First-principles data

OFR2 gives YGe2 in I4/mmm a volume of the unit cell (Z = 2) of 134.5 Å³.
HISS predicts that SrRu2Ga5 in Immm has a volume of the unit cell of 294.6 Å³, a number of formula units Z of 2 and a volume per atom of 18.41 Å³.
PBEsol predicts that Ga4C2SSe in I-4 has a volume of the unit cell of 267.2 Å³ and a number of atoms in the cell of 16.
r2SCAN gives La2NH in R-3m a volume of the unit cell (hexagonal axes) of 221.8 Å³ and a number of atoms in the cell of 12.